r2SCAN gives AgPt2Mg6 (10-10) (space group P-3m1) (15.9 Å film) a near-Fermi-level density of states (DOS, window half-width ≈ 0.2 eV) of 0.323 states/eV per atom.

SG4 predicts that Cu3Ni2 (space group C2/m) has a near-Fermi-level density of states (DOS, window half-width ≈ 0.2 eV) of 0.775 states/eV per atom.

HSE06 gives a two-dimensional crystal of CoSe (two layers, turned 180°, Se over Co) a near-Fermi-level density of states (DOS, window half-width ≈ 0.2 eV) of 0.514 states/eV per atom.

HSE12s gives Ir4YMg (space group F-43m) a near-Fermi-level density of states (DOS, window half-width ≈ 0.2 eV) of 0.700 states/eV per atom.

r2SCAN+rVV10 predicts that Zn2CuGe (space group P63/mmc) (on the lattice of IrZn2Ge) has a near-Fermi-level density of states (DOS, window half-width ≈ 0.2 eV) of 0.300 states/eV per atom.

PBEsol gives In2CuAg (space group Amm2) a near-Fermi-level density of states (DOS, window half-width ≈ 0.2 eV) of 0.289 states/eV per atom, a modulus of rigidity (Hill average) of 22.34 GPa, a Young's modulus E in the Hill approximation of 61.32 GPa, a directionally averaged bare plasma frequency of 7.918 eV, a ρ × λ (directional average) of 9.769 10⁻¹⁶ Ω m² and a Voigt-Reuss-Hill Poisson ratio ν_VRH of 0.372.

rev-vdW-DF2 predicts that RbOsOBr4 (space group C2/m) (remark: doubtful: the average over energy may be far from the value at the Fermi level itself, and can even change the other way) has a near-Fermi-level density of states (DOS, window half-width ≈ 0.2 eV) of 0.965 states/eV per atom.

r2SCAN predicts that TaCs2Br6 (0001) (space group P-3m1) (18.8 Å film) has a near-Fermi-level density of states (DOS, window half-width ≈ 0.2 eV) of 1.163 states/eV per atom.

LDA predicts that RuUSb2 (space group P4/nmm) has a near-Fermi-level density of states (DOS, window half-width ≈ 0.2 eV) of 1.574 states/eV per atom, a spin polarisation in the vicinity of the Fermi level of 55.67 % and a largest atomic spin magnetic moment of 1.027 μ_B.

r2SCAN+rVV10 gives V2O (space group P-3m1) (on the lattice of Ti2O) a near-Fermi-level density of states (DOS, window half-width ≈ 0.2 eV) of 1.376 states/eV per atom and a Fermi velocity averaged over the Fermi surface of 2.538 10⁵ m/s.

r2SCAN gives CoIrZr (space group Imma) (-1.5% biaxial strain in the (010) plane) a near-Fermi-level density of states (DOS, window half-width ≈ 0.2 eV) of 1.083 states/eV per atom, a strain energy of 9.879 meV per atom and a mean in-plane stress (negative in compression) of -7.012 GPa.

HSE06 predicts that NiIrGe2 (space group Pmc21) has a near-Fermi-level density of states (DOS, window half-width ≈ 0.2 eV) of 0.207 states/eV per atom.